First-principles data

We ran a calculation of the electrons' pair interaction (RPA screening on LDA's bands) on HfZr4N5 [I4/m] and found that its Coulomb parameter μ is 0.21.